Calculated properties

r2SCAN+rVV10 run on Y5Sb3 (space group P63/mcm), (10-10) surface, ending in Sb over Y finished: surface energy per unit area = 1.1 J/m^2
r2SCAN+rVV10 run on lanthanum rhodium iridium selenide (La4RhIrSe2) (space group P2/m) finished: single-crystal elastic constant C46 = 11.7 GPa
r2SCAN+rVV10 run on a-(HfO2)0.648(Al2O3)0.136(MgO)0.216 (remark: a learned potential made the glass) finished: Cahill-Watson-Pohl minimum thermal conductivity at T = 300 K = 1.0 W m-1 K-1, Cahill-Pohl minimum thermal conductivity at high temperature = 1.2 W m-1 K-1, longitudinal sound velocity = 5.44 km s⁻¹, transverse speed of sound = 2.89 km s⁻¹
hybrid DFT (HSE06) run on Sc5Se4 (space group I4/m) finished: maximum magnitude of the atomic-sphere moment μ(Sc) = 0.29 μ_B
r2SCAN+D3(BJ) run on RuO4 (ruthenium tetroxide) (space group C2/c), +2% equibiaxial strain in (001) (remark: doubtful) finished: length of lattice vector c = 8.220 Å, average nearest-neighbor distance = 1.689 Å, minimum distance from O to its nearest neighbors = 1.688 Å, longest O bond length in the first coordination shell = 1.689 Å, perpendicular strain ε_⊥ along the (001) normal = -0.960 %
DFT (r2SCAN) run on Y2Ru3 intermetallic (space group Cmce) finished: ε′(633 nm) = 2.7, imaginary part of the dielectric constant at a wavelength of 633 nm = 24
DFT-PBEsol run on CsLiIn4Bi2 intermetallic (space group P3m1) finished: N(E) within ~0.2 eV of E_F = 0.375 states/eV per atom
DFT (r2SCAN) run on LiYHfS4 (space group Imma) finished: hole effective mass along the a axis = 0.36 mₑ, hole mass parallel to the c-axis = 1.2 mₑ, b-axis hole effective mass = 2.2 mₑ